Crystal & Space group & Functional & ηPV (638 nm laser illumination) [%] \\
\hline
LiSiB & F4̄3m, #216 & a photovoltaic cell's simulation (drift-diffusion, with HSE06's gap and AMSET on r2SCAN's bands) & 0.00 \\